Calculations on Ca1 Mn2 O10 P2 (space group Fddd) with r2SCAN+U yield a magnitude of e²qQ/h at the Mn site of 158 MHz, a highest nuclear quadrupole resonance frequency of manganese of 47.3 MHz, an EFG tensor eigenvalue Vzz for P of 1.74 ×10²¹ V/m² and an electric field gradient asymmetry η at the phosphorus nucleus of 0.12.
With r2SCAN meta-GGA, we obtain for Zn(BH4)2 (space group I4122) a magnitude of e²qQ/h at the B site of 0.945 MHz and a highest nuclear quadrupole resonance frequency of boron of 0.486 MHz.
Calculations on Cs7SbH2Br2 (space group Imm2) with r2SCAN+rVV10 yield a magnitude of e²qQ/h at the H site of 0.0065 MHz, a highest nuclear quadrupole resonance frequency of hydrogen of 0.0053 MHz, an EFG tensor eigenvalue Vzz for Br of 3.20 ×10²¹ V/m², an electric field gradient asymmetry η at the bromine nucleus of 0.34, a magnitude of e²qQ/h at the Br site of 23.9 MHz and a highest nuclear quadrupole resonance frequency of bromine of 12.2 MHz.
Calculations on CuC5NH3I4 (space group P-1) with r2SCAN+rVV10 yield a magnitude of e²qQ/h at the N site of 3.25 MHz and a highest nuclear quadrupole resonance frequency of nitrogen of 2.61 MHz.
With r2SCAN+rVV10, we obtain for Cl1 I1 N1 (space group P21/c) a magnitude of e²qQ/h at the I site of 3090 MHz, a highest nuclear quadrupole resonance frequency of iodine of 926 MHz, an EFG tensor eigenvalue Vzz for Cl of -22.0 ×10²¹ V/m², an electric field gradient asymmetry η at the chlorine nucleus of 0.70, a magnitude of e²qQ/h at the Cl site of 43.5 MHz and a highest nuclear quadrupole resonance frequency of chlorine of 23.5 MHz.
With r2SCAN+rVV10, we obtain for La3CoBi (space group Cmmm) a magnitude of e²qQ/h at the Bi site of 105 MHz and a highest nuclear quadrupole resonance frequency of bismuth of 17.1 MHz.
With r2SCAN meta-GGA, we obtain for TiNb2Sn (space group P4/mmm) a magnitude of e²qQ/h at the Nb site of 40.0 MHz, a highest nuclear quadrupole resonance frequency of niobium of 6.22 MHz, an EFG tensor eigenvalue Vzz for Sn of -0.35 ×10²¹ V/m² and an electric field gradient asymmetry η at the tin nucleus of 0.00.
Calculations on Ag8 Cr3 I2 O12 (space group P63/m) with r2SCAN meta-GGA yield a magnitude of e²qQ/h at the I site of 224 MHz and a highest nuclear quadrupole resonance frequency of iodine of 67.1 MHz.
With r2SCAN meta-GGA, we obtain for O1 Pa1 S2 Tl1 (space group P4/mmm) a magnitude of e²qQ/h at the O site of 0.447 MHz, a highest nuclear quadrupole resonance frequency of oxygen of 0.134 MHz, an EFG tensor eigenvalue Vzz for S of 2.61 ×10²¹ V/m², an electric field gradient asymmetry η at the sulfur nucleus of 0.73, a magnitude of e²qQ/h at the S site of 4.38 MHz and a highest nuclear quadrupole resonance frequency of sulfur of 2.38 MHz.
Calculations on Ba1 Bi3 Ga1 (space group Pmn21) with r2SCAN+rVV10 yield a magnitude of e²qQ/h at the Ga site of 11.3 MHz and a highest nuclear quadrupole resonance frequency of gallium of 6.05 MHz.
Calculations on Cs1 H1 I6 (space group P-1) with r2SCAN+rVV10 yield a magnitude of e²qQ/h at the H site of 0.032 MHz and a highest nuclear quadrupole resonance frequency of hydrogen of 0.025 MHz.
With r2SCAN+rVV10, we obtain for Br1 Cl2 Dy1 N1 Sm1 (space group C2/m) a magnitude of e²qQ/h at the Br site of 24.6 MHz and a highest nuclear quadrupole resonance frequency of bromine of 14.0 MHz.
With r2SCAN+U+rVV10, we obtain for Cr1 F6 Ge2 (space group C2/c) a magnitude of e²qQ/h at the Ge site of 92.9 MHz and a highest nuclear quadrupole resonance frequency of germanium of 15.0 MHz.
With r2SCAN meta-GGA, we obtain for C1 Li1 N1 S1 (space group Pnma) a magnitude of e²qQ/h at the S site of 35.8 MHz and a highest nuclear quadrupole resonance frequency of sulfur of 17.9 MHz.
With r2SCAN meta-GGA, we obtain for As1 Na2 Nb1 O6 (space group C2/c) a magnitude of e²qQ/h at the As site of 52.9 MHz and a highest nuclear quadrupole resonance frequency of arsenic of 27.5 MHz.
Calculations on Nb3 O6 Zr1 (space group R-3) with r2SCAN meta-GGA yield a magnitude of e²qQ/h at the Nb site of 38.9 MHz and a highest nuclear quadrupole resonance frequency of niobium of 6.37 MHz.
With r2SCAN+rVV10, we obtain for C15H14AuCl2NS2 (space group C2/c) a magnitude of e²qQ/h at the S site of 32.3 MHz, a highest nuclear quadrupole resonance frequency of sulfur of 16.8 MHz, an EFG tensor eigenvalue Vzz for Cl of 24.1 ×10²¹ V/m², an electric field gradient asymmetry η at the chlorine nucleus of 0.11, a magnitude of e²qQ/h at the Cl site of 47.7 MHz and a highest nuclear quadrupole resonance frequency of chlorine of 23.9 MHz.
With r2SCAN meta-GGA, we obtain for Ag4 Ba2 Ga3 Ge1 (space group P-4m2) a magnitude of e²qQ/h at the Ge site of 46.1 MHz and a highest nuclear quadrupole resonance frequency of germanium of 7.68 MHz.
Calculations on Ba3 O9 Ru2 Sr1 (space group P-3m1) with r2SCAN meta-GGA yield a magnitude of e²qQ/h at the Ru site of 10.2 MHz and a highest nuclear quadrupole resonance frequency of ruthenium of 3.07 MHz.
Calculations on Co1 Sb1 Sn6 (space group C2/m) with r2SCAN meta-GGA yield a magnitude of e²qQ/h at the Sb site of 123 MHz and a highest nuclear quadrupole resonance frequency of antimony of 34.2 MHz.
With r2SCAN meta-GGA, we obtain for NiCu4Au2 (space group I4/mmm) a magnitude of e²qQ/h at the Cu site of 14.0 MHz and a highest nuclear quadrupole resonance frequency of copper of 7.10 MHz.
Calculations on Ge1 Mn1 Ni2 (space group Cmcm) with r2SCAN meta-GGA yield a magnitude of e²qQ/h at the Mn site of 25.5 MHz, a highest nuclear quadrupole resonance frequency of manganese of 7.63 MHz, an EFG tensor eigenvalue Vzz for Ge of 7.24 ×10²¹ V/m², an electric field gradient asymmetry η at the germanium nucleus of 0.96, a magnitude of e²qQ/h at the Ge site of 34.3 MHz and a highest nuclear quadrupole resonance frequency of germanium of 5.26 MHz.
With r2SCAN meta-GGA, we obtain for Ag2 Ba1 Ga4 Pd1 (space group R-3m) a magnitude of e²qQ/h at the Pd site of 28.9 MHz, a highest nuclear quadrupole resonance frequency of palladium of 8.66 MHz, an EFG tensor eigenvalue Vzz for Ag of 0.95 ×10²¹ V/m² and an electric field gradient asymmetry η at the silver nucleus of 0.00.
Calculations on Cu2 Ni1 Pd9 (space group P4/mmm) with r2SCAN meta-GGA yield a magnitude of e²qQ/h at the Cu site of 1.00 MHz and a highest nuclear quadrupole resonance frequency of copper of 0.500 MHz.